orthorhombic Zr3AlN (Cmcm) | DFT-r2SCAN | Fermi-level DOS projected onto Zr 4d orbitals (per eV per Zr atom): 0.72 | Fermi-level DOS projected onto Al 3p orbitals (per eV per Al atom): 0.20 | Fermi-level DOS projected onto N 2p orbitals (per eV per N atom): 0.043
orthorhombic ZrAg3 (Pmmn) | DFT-r2SCAN | Fermi-level DOS projected onto Zr 4d orbitals (per eV per Zr atom): 1.76 | Fermi-level DOS projected onto Ag 4d orbitals (per eV per Ag atom): 0.073
Nb2VW2Mo4 (C2/m) | DFT-r2SCAN | Fermi-level DOS projected onto Nb 4d orbitals (per eV per Nb atom): 0.38 | Fermi-level DOS projected onto V 3d orbitals (per eV per V atom): 0.64 | Fermi-level DOS projected onto W 5d orbitals (per eV per W atom): 0.36 | Fermi-level DOS projected onto Mo 4d orbitals (per eV per Mo atom): 0.37
Zr4CoAu (P4/mmm) | DFT-r2SCAN | Fermi-level DOS projected onto Zr 4d orbitals (per eV per Zr atom): 0.47 | Fermi-level DOS projected onto Co 3d orbitals (per eV per Co atom): 0.29 | Fermi-level DOS projected onto Au 5d orbitals (per eV per Au atom): 0.046
monoclinic Pt2AgZn6 (C2/m) | DFT-r2SCAN | Fermi-level DOS projected onto Pt 5d orbitals (per eV per Pt atom): 0.21 | Fermi-level DOS projected onto Ag 4d orbitals (per eV per Ag atom): 0.072 | Fermi-level DOS projected onto Zn 3d orbitals (per eV per Zn atom): 0.007
CrNb2Se2S4 (Pm) | r2SCAN+rVV10 | Fermi-level DOS projected onto Cr 3d orbitals (per eV per Cr atom): 0.57 | Fermi-level DOS projected onto Nb 4d orbitals (per eV per Nb atom): 0.54 | Fermi-level DOS projected onto Se 4p orbitals (per eV per Se atom): 0.16 | Fermi-level DOS projected onto S 3p orbitals (per eV per S atom): 0.062
tetragonal Sr2AgSn (P4/mmm) | DFT-r2SCAN | Fermi-level DOS projected onto Sr 4d orbitals (per eV per Sr atom): 0.39 | Fermi-level DOS projected onto Ag 4d orbitals (per eV per Ag atom): 0.013 | Fermi-level DOS projected onto Sn 5s orbitals (per eV per Sn atom): 0.034 | Fermi-level DOS projected onto Sn 5p orbitals (per eV per Sn atom): 0.42
MgZn2-type NdRe2 | DFT-r2SCAN | Fermi-level DOS projected onto Nd 5d orbitals (per eV per Nd atom): 0.33 | Fermi-level DOS projected onto Re 5d orbitals (per eV per Re atom): 0.85